Within r2SCAN, Mg1 Rh2 Sn4 [No. 166] is found to have an interband ε2 (0.5 eV) of 63, an interband ε2 (0.75 eV) of 56, an interband ε2 (1 eV) of 26, an interband ε2 (1.25 eV) of 17, an interband ε2 (1.5 eV) of 12 and an interband ε2 (2 eV) of 11. Ca2 Ge1 Rh2 Si1 [No. 99] was studied in r2SCAN, where its mean Bader charge (Ca) equals 1.33 e, its mean Bader charge (Rh) equals -0.88 e, its mean Bader charge (Ge) equals -0.68 e and its mean Bader charge (Si) equals -0.21 e. Within r2SCAN, CuAu6Zn [P4/mmm] is found to have a permittivity at 633 nm (ε1) of -12 and a permittivity at 633 nm (ε2) of 3.9. Rb2Sr(SeO3)2 [R-3m] was studied in r2SCAN, where its volume equals 18.9 Å³/atom. H8 K3 Rb5 [No. 166] was studied in r²SCAN+rVV10, where its electrons per atom (filled shells, Rb 4p) equals 6.0, its band centre from the valence band top (filled shells, Rb 4p) equals -10.43 eV, its electrons per atom (filled shells, K 3p) equals 6.0, its band centre from the valence band top (filled shells, K 3p) equals -13.09 eV, its electrons per atom (filled shells, H 1s) equals 1.6 and its band centre from the valence band top (filled shells, H 1s) equals -0.47 eV. Within r²SCAN+rVV10, Fm-3m Pd(111) on R-3m BaTiF6(11-20) (remark: this method failed a lab check: work of separation) is found to have a work of separation of 0.48 J/m². Within r²SCAN+rVV10, Fd-3m PrMg2(100) on Fm-3m HoTe(100) is found to have a work of separation of 1.09 J/m², a shortest distance across of 3.10 Å and a contact potential of -0.308 eV. Within r²SCAN+rVV10, Fr2 Rh3 Se4 [No. 69] is found to have a mean Bader charge (Fr) of 0.79 e, a mean Bader charge (Rh) of 0.15 e and a mean Bader charge (Se) of -0.51 e. Within r²SCAN+rVV10 and r²SCAN, As1 In4 P3 [No. 38] is found to have an electron Frohlich coupling of 0.098, an electron polaron binding of 3.8 meV, an electron polaron mass of 0.061 m_e, a hole Frohlich coupling of 0.266, a hole polaron binding of 10 meV and a mean longitudinal polar phonon of 39 meV. Within HSE06, Ti on Si's site in amorphous Na2Si2O5 (mean over sites) (remark: this method failed its lab check; a learned potential made the glass; HSE06 spreads holes too much in silica) is found to have an effective correlation energy U (charge -1) of 1.10 eV. Within r2SCAN, Na1 O4 Si1 Yb1 [No. 62] is found to have a bulk over shear modulus of 2.11, a longitudinal sound speed of 5.76 km/s, a transverse sound speed of 3.11 km/s, a mean sound speed of 3.47 km/s, a Debye temperature of 443 K and a minimum lattice thermal conductivity of 1.2 W/(m K). In1 Ni2 Sr1 [No. 160] was studied in r2SCAN, where its mean Bader basin volume (Sr) equals 21.2 Å³, its mean Bader basin volume (Ni) equals 18.4 Å³ and its mean Bader basin volume (In) equals 29.1 Å³.